Simulation summary

orthorhombic Hf2SnNbO8 (hafnium tin niobium oxide) [Cmm2, #35] / r2SCAN / wavenumber of the lowest-lying optical phonon at the Brillouin zone centre (negative if imaginary): 99.84 1/cm
orthorhombic intermetallic CaPdBi2 [Cmcm, #63] / r²SCAN+rVV10 (remark: metallic, and in good metals electrons carry most of the heat) / B/G: 4.26 / vl: 3.07 km s⁻¹ / transverse elastic wave velocity vt: 1.30 km s⁻¹ / mean sound speed: 1.47 km s⁻¹ / Debye characteristic temperature: 148 K / lower limit of lattice thermal conductivity: 0.36 W/mK
Sr3Co2IrO9 [C2] / r²SCAN+U / calculated minimum vertical gap between the valence and conduction bands: 0.57 eV / calculated Eg^SOC: 0.48 eV
trigonal intermetallic Mn3Fe2Ni [P3m1, #156] / r2SCAN / calculated band gap Eg: 0.0 eV